ScGaAlN3 (space group P3m1) by GGA-PBE → volume of the unit cell (Z = 1) 59.58 Å³
Sr2Ge2Si (space group Cmcm) by r²SCAN → volume of the unit cell 518.0 Å³, number of atoms in the cell 20, volume per atom 25.90 Å³
intermetallic AgCu₆ (space group R-3m) by BEEF-vdW → volume of the unit cell (hexagonal axes) 279.5 Å³, number of formula units Z 3
AlTe (space group R-3m) by rev-vdW-DF2 → volume of the unit cell (hexagonal axes, Z = 6) 377.8 Å³
SnNbO₃F (space group Pna2₁) by HSE → volume of the unit cell (24 atoms) 351.4 Å³
intermetallic Cd₂Al (space group Cmmm) by vdW-DF-C09 → volume of the unit cell 238.0 Å³, number of formula units Z 4
pyrochlore Lu₂Zr₂O₇ by GGA-PBE → volume of the unit cell (Z = 8) 1155 Å³
KAgC2N2 (space group C2/m) by GGA-PBEsol → volume of the unit cell (Z = 2) 282.7 Å³
NaLiCdO2 (space group P3m1) by GGA-PBEsol → volume of the unit cell (5 atoms) 61.78 Å³
intermetallic TaIrCuAl₅ (space group P3m1) by r²SCAN → volume of the unit cell (8 atoms) 123.9 Å³
Li₇SbO₆ (space group P1) by r²SCAN → volume of the unit cell (14 atoms) 125.7 Å³
intermetallic LiRhIn₂ (space group Fm-3m) by GGA-PBE → volume of the unit cell 276.9 Å³, number of atoms in the cell 16
Ge₃Si₇ (space group Imm2) by GGA-PBEsol → volume of the unit cell 415.5 Å³, number of formula units Z 2, volume per atom 20.78 Å³
La6Ge2I5Br2 (space group C2/m) by r2SCAN+rVV10 → volume of the unit cell 1109 Å³, number of atoms in the cell 30, volume per atom 36.96 Å³
orthorhombic MnAl₆ by GGA-PBE → volume of the unit cell 429.6 Å³, number of formula units Z 4
LiAgFeNi3O8 (space group R3m) by GGA-PBEsol → volume of the unit cell (hexagonal axes) 415.7 Å³, number of formula units Z 3
intermetallic NbCo₅ (space group P4/mmm) by r²SCAN → volume of the unit cell 139.2 Å³, number of formula units Z 2
CaGa6 (space group P4/mmm) by r²SCAN → volume of the unit cell (7 atoms) 138.8 Å³
Ce₁₅B₈N₂₅ (space group R-3c) by GGA-PBE → volume of the unit cell (hexagonal axes, 288 atoms) 3617 Å³
InSb (space group Pmna) by N12 → volume of the unit cell (Z = 8) 430.3 Å³
neodymium cobalt silicide NdCoSi₂ (space group Cmcm) by r²SCAN → volume of the unit cell 273.8 Å³, number of formula units Z 4
MnCo6Pt (space group P4/mmm) by GGA-PBEsol → volume of the unit cell 88.26 Å³, number of formula units Z 1
CoCu4 (space group R-3m) by MEAM (force field) → volume of the unit cell (hexagonal axes) 175.5 Å³, number of formula units Z 3, volume per atom 11.70 Å³
WMoCSi (space group Pmm2) by GGA-PBEsol → volume of the unit cell 50.75 Å³, number of formula units Z 1
BaZrO₃ (barium zirconate) (space group R-3c) by HSE (remark: doubtful) → volume of the unit cell (hexagonal axes) 442.0 Å³, number of formula units Z 6
BaMg₈Hg₁₅Cd₈S₃₂ (space group I-4) by HSEsol → volume of the unit cell 3146 Å³, number of formula units Z 2
Sr₃As₂ (strontium arsenide) (space group Immm) by GGA-PBEsol → volume of the unit cell (Z = 2) 389.2 Å³, volume per atom 38.92 Å³
Sn₄Se₇S (space group R3m) by HSE → volume of the unit cell (hexagonal axes) 960.7 Å³, number of formula units Z 3
TaRu2B (space group Fm-3m) by r²SCAN → volume of the unit cell (16 atoms) 207.8 Å³
intermetallic Fe₂Pd₅ (space group C2/c) by r²SCAN → volume of the unit cell (28 atoms) 402.9 Å³
Li₂CuTeS₃I (space group Cm) by SevenNet-0 (machine-learned potential) → volume of the unit cell 388.7 Å³, number of formula units Z 2
TiCuAl2 (space group P4/mmm) by EAM (force field) (remark: doubtful: it relaxed to a cell whose proportions differ from the given one's by over 8%) → volume of the unit cell (4 atoms) 63.25 Å³, volume per atom 15.81 Å³